First-principles data

When triclinic C22H30MnN12O8 (P-1, no. 2) is calculated with r2SCAN+rVV10, the magnetic moment is 0.1 μB per atom.